CsNdMo₂O₈ (#164) by r2SCAN => distance between the nearest molybdenum and oxygen atoms 1.72 Å, distance between the nearest neodymium and oxygen atoms 2.35 Å, distance between the nearest cesium and oxygen atoms 3.26 Å
HfRhAu₂ (#63) by r2SCAN => minimum Au–Au interatomic distance 2.80 Å, distance between the nearest hafnium and rhodium atoms 2.80 Å
TiP₄O₁₂ (#15) by r2SCAN => distance between the nearest phosphorus and oxygen atoms 1.44 Å, distance between the nearest titanium and oxygen atoms 1.92 Å
Ti6Sn2O (P-3m1) by r2SCAN => distance between the nearest titanium and oxygen atoms 2.10 Å, distance between the nearest titanium and tin atoms 2.93 Å
Mg₃CuSi₂ (#62) by r2SCAN => distance between the nearest copper and silicon atoms 2.32 Å, distance between the nearest magnesium and silicon atoms 2.65 Å, distance between the nearest magnesium and copper atoms 2.68 Å
C₆H₂O₂F₄ (#14) by r²SCAN+rVV10 => distance between the nearest hydrogen and oxygen atoms 0.98 Å, distance between the nearest carbon and fluorine atoms 1.34 Å, distance between the nearest carbon and oxygen atoms 1.35 Å
YU₃P₄ (#65) by r2SCAN => distance between the nearest uranium and phosphorus atoms 2.83 Å, distance between the nearest yttrium and phosphorus atoms 2.84 Å
Cs2CuCl5 (I4mm) by r²SCAN+rVV10 => distance between the nearest copper and chlorine atoms 2.21 Å, distance between the nearest cesium and chlorine atoms 3.52 Å
Y2Rh5CuSi2 (P4/mbm) by r2SCAN => distance between the nearest rhodium and silicon atoms 2.39 Å, distance between the nearest rhodium and copper atoms 2.72 Å, distance between the nearest yttrium and silicon atoms 2.73 Å
K2Pb2TeSe2 (C2/m) by r²SCAN+rVV10 => distance between the nearest lead and selenium atoms 2.78 Å, distance between the nearest lead and tellurium atoms 3.14 Å, distance between the nearest potassium and tellurium atoms 3.41 Å
V₂O₃F₃ (#1) by r²SCAN+U => distance between the nearest vanadium and oxygen atoms 1.61 Å, distance between the nearest vanadium and fluorine atoms 1.86 Å
RaSeCl (Immm) by r²SCAN+rVV10 => minimum Se–Se interatomic distance 2.42 Å, distance between the nearest radium and chlorine atoms 3.20 Å
La₆Si₂C (#14) by r2SCAN => distance between the nearest lanthanum and carbon atoms 2.59 Å, distance between the nearest lanthanum and silicon atoms 3.09 Å
Sc5NbN6 (C2/m) by r2SCAN => distance between the nearest niobium and nitrogen atoms 2.19 Å, distance between the nearest scandium and nitrogen atoms 2.23 Å
Ni4IrPt4 (I4/mmm) by r2SCAN => distance between the nearest iridium and platinum atoms 2.61 Å, minimum Ni–Ni interatomic distance 2.61 Å
C7H7AsO4 (P21/c) by r²SCAN+rVV10 => distance between the nearest hydrogen and oxygen atoms 0.98 Å, distance between the nearest carbon and hydrogen atoms 1.08 Å, distance between the nearest carbon and oxygen atoms 1.23 Å, minimum C–C interatomic distance 1.39 Å, distance between the nearest arsenic and oxygen atoms 1.79 Å
AgCuSn₂Se₄ (#42) by r²SCAN+rVV10 => distance between the nearest copper and selenium atoms 2.40 Å, distance between the nearest silver and selenium atoms 2.64 Å, distance between the nearest tin and selenium atoms 2.66 Å
MnPt₂Sn₄ (#166) by r2SCAN => distance between the nearest manganese and platinum atoms 2.65 Å, distance between the nearest platinum and tin atoms 2.71 Å
V₂RuIr (#63) by r2SCAN => minimum V–V interatomic distance 2.48 Å, distance between the nearest vanadium and iridium atoms 2.61 Å, distance between the nearest vanadium and ruthenium atoms 2.62 Å
CaNi4Cu8 (I4/mmm) by r2SCAN => minimum Ni–Ni interatomic distance 2.36 Å, distance between the nearest nickel and copper atoms 2.39 Å, minimum Cu–Cu interatomic distance 2.45 Å, distance between the nearest calcium and copper atoms 2.92 Å
MgPdPt₄Sb (#123) by r2SCAN => distance between the nearest platinum and antimony atoms 2.68 Å, distance between the nearest magnesium and platinum atoms 2.79 Å, distance between the nearest palladium and platinum atoms 2.79 Å
C₃₀H₃₀O₆S₂ (#5) by r²SCAN+rVV10 => distance between the nearest carbon and hydrogen atoms 1.08 Å, distance between the nearest carbon and oxygen atoms 1.37 Å, minimum C–C interatomic distance 1.39 Å, distance between the nearest oxygen and sulfur atoms 1.50 Å
NH₄F·NH₃ (#29) by r²SCAN+rVV10 => distance between the nearest nitrogen and hydrogen atoms 1.02 Å, distance between the nearest hydrogen and fluorine atoms 1.67 Å
YRu2GaC (Cmcm) by r2SCAN => distance between the nearest ruthenium and carbon atoms 1.84 Å, distance between the nearest ruthenium and gallium atoms 2.52 Å, distance between the nearest yttrium and carbon atoms 2.71 Å
BiAlOsO₆ (#149) by r2SCAN => distance between the nearest aluminum and oxygen atoms 1.90 Å, distance between the nearest osmium and oxygen atoms 1.92 Å, distance between the nearest bismuth and oxygen atoms 2.36 Å
TiAgAu₂ (#123) by r2SCAN => distance between the nearest titanium and gold atoms 2.80 Å, distance between the nearest silver and gold atoms 2.92 Å
CaLa₂As₂ (#127) by r²SCAN+rVV10 => distance between the nearest lanthanum and arsenic atoms 3.04 Å, distance between the nearest calcium and arsenic atoms 3.06 Å
PtIrO₄ (#10) by r2SCAN => distance between the nearest iridium and oxygen atoms 1.96 Å, distance between the nearest platinum and oxygen atoms 1.99 Å
NiUCl₆ (#12) by r²SCAN+U+rVV10 => distance between the nearest nickel and chlorine atoms 2.41 Å, distance between the nearest uranium and chlorine atoms 2.61 Å
C₁₀H₈N₆Se₂Zn (#15) by r²SCAN+rVV10 => distance between the nearest carbon and hydrogen atoms 1.08 Å, distance between the nearest carbon and nitrogen atoms 1.17 Å, distance between the nearest carbon and selenium atoms 1.76 Å, distance between the nearest zinc and nitrogen atoms 1.91 Å
La₈ZnBi₅ (#82) by r²SCAN+rVV10 => distance between the nearest lanthanum and zinc atoms 3.11 Å, distance between the nearest lanthanum and bismuth atoms 3.24 Å
Hf₄N (#221) by r2SCAN => distance between the nearest hafnium and nitrogen atoms 2.25 Å, minimum Hf–Hf interatomic distance 3.18 Å